r2SCAN+U with the gap of HSE06, with independent particles predicts that FeTi3Nb2O12 (Cmmm) (gap: HSE06, wavelength: 276, period: 111, width: 33, height: 167) has a film refractive index at 276 nm of 2.89 and an imaginary part of the film's refractive index at 276 nm of 1.36.